* F7 Fe1 Re1 [Pmmm]: r²SCAN+U+rVV10 formation energy from the elements -2.24 eV/atom
* As1 Ga3 N5 Sb3 [P3m1], under biaxial strain of +1% in the (0001) plane: LDA calculated band-gap energy 0.00 eV
* K2HgSnSe4 [I-42m]: r²SCAN+rVV10 and r²SCAN longitudinal piezoelectric e constant maximised over direction 0.14 C/m2, maximum d33 over all directions 5.4 pC/N, largest shear piezoelectric strain coefficient 11.6 pC/N, magnitude of the hydrostatic piezoelectric coefficient dh 0.0 pC/N, longitudinal piezoelectric g constant maximised over direction 58.3 mV m/N, maximum thickness-mode electromechanical coupling coefficient k_t² 0.5 %
* SbNO2H6 [Cmmm]: r²SCAN+D3(BJ) (remark: doubtful) crystallographic density Dx 2.830 g cm⁻³, b-axis lattice constant 6.461 Å
* Cs2 F6 Li1 Ti1 [C2/m]: HSE06 calculated Eg (direct) 3.28 eV
* Ca2 O8 V3 [C2/m]: r²SCAN+U Vzz at the Ca nucleus -2.76 ×10²¹ V/m², asymmetry parameter η of the Ca EFG tensor 0.05, absolute value of the nuclear quadrupole coupling constant of calcium 2.72 MHz, highest pure quadrupole resonance frequency of calcium 0.584 MHz
* Cs2La2PaSe6 [C2/m]: r²SCAN+rVV10 Cs-projected ⟨ωph⟩ 56 1/cm, La-projected ⟨ωph⟩ 109 1/cm, Pa-projected ⟨ωph⟩ 100 1/cm, Se-projected ⟨ωph⟩ 123 1/cm
* F4 K1 Pr1 [Pnma], temperature: 600 K: r2SCAN median mean free path (MFP) of heat-conducting phonons 5.7 nm, thermal-conductivity-weighted median phonon group velocity 2.3 km/s, median τph (heat carriers) 2.3 ps
* In1 La6 Si2 [Immm]: r2SCAN minimum Si–Si interatomic distance 2.38 Å, NN La–Si separation 3.07 Å, NN La–In separation 3.36 Å
* B4C (boron carbide) [Cm]: HSE06 calculated band-gap energy 3.80 eV; vs experimental value: B4C (icosahedral, R-3m): band gap 2.0 eV
* Cl5 K2 Mg1 Rb1 [Immm]: r²SCAN+rVV10 shifted to the HSE06 gap long-wavelength refractive index 1.59, ε∞ 2.54, index of refraction at 589 nm 1.61, long-wavelength birefringence 0.008, birefringence (λ = 589 nm) 0.009, Vd 52
* Cd3SSeTe [Imm2], on the lattice of Hg3SSeTe: PET-OMat-S (machine-learned potential) lowest optical-branch frequency at the BZ center (negative for an imaginary mode) 37.38 1/cm
* Cs1 N2 Nb1 [Fd-3m]: r2SCAN shear elastic modulus 34 GPa, Young's modulus E 91 GPa
* orthorhombic-I zirconium dioxide(011) slab, terminated by Zr over 2 O, from the bulk band edges: HSE06 surface electron affinity (EA) 2.06 eV; vs experimental value: ZrO2 (phase not stated): surface electron affinity 2.4 eV
* PbHfO3/La0.5Y0.5ScO3 interface on a (001) PrScO3 substrate: a dielectric-dependent hybrid + spin-orbit coupling (remark: this method failed a lab check: barrier for electrons) conduction band discontinuity ΔEc (positive if higher in the second layer) 2.023 eV
* Bi1 Rb1 S1 Te1 [R3m]: LDA calculated band-gap energy 1.24 eV
* Au2 Ge1 Te3 [Imm2]: r²SCAN+rVV10 second-order elastic constant C11 90.5 GPa, second-order elastic constant C12 40.9 GPa, second-order elastic constant C13 58.6 GPa, second-order elastic constant C22 82.0 GPa, second-order elastic constant C23 45.3 GPa, second-order elastic constant C33 63.4 GPa
* Gd2HfO5 [C2/c], at 600 K: r2SCAN upper cut-off frequency enclosing 50% of the integrated spectral thermal conductivity κ(ω) for 100 nm grains 73 1/cm, upper cut-off frequency enclosing 90% of the integrated spectral thermal conductivity κ(ω) for 100 nm grains 365 1/cm
* La1 Pd1 Si2 Zn1 [I-4m2]: r2SCAN color coordinate L* 74, a* coordinate in CIELAB color space 0.00, yellowness (b*) -4, CIELAB chroma C* 4
* Fe1 Zn3 [Pm-3m]: r2SCAN spectral reflectance R(λ) at 450 nm 48 %, spectral reflectance R(λ) at 550 nm 49 %, spectral reflectance R(λ) at 633 nm 48 %, spectral reflectance R(λ) at 650 nm 47 %
* CrCoRh [Cmcm]: r2SCAN density of states at the Fermi level 0.84 per eV per atom
* C18H46Cl2N2O2Si2 [P-1]: r²SCAN+rVV10 electron effective mass at 9° from the normal to the bc plane 0.82 m0, electron effective mass at 9° from the b axis 0.87 m0
* Cs2MoI5Br [I4mm]: r²SCAN+U+rVV10 Vzz at the Cs nucleus 2.09 ×10²¹ V/m², asymmetry parameter η of the Cs EFG tensor 0.92, absolute value of the nuclear quadrupole coupling constant of cesium 0.173 MHz, highest pure quadrupole resonance frequency of cesium 0.034 MHz, Vzz at the Mo nucleus -4.38 ×10²¹ V/m², asymmetry parameter η of the Mo EFG tensor 0.00
* Si1 Zn8 [I4/mmm]: vdW-DF (remark: doubtful: the k-mesh, or the interpolation on it, may be too coarse) D(E) averaged from about 0.2 eV below to about 0.2 eV above EF 0.270 states/eV per atom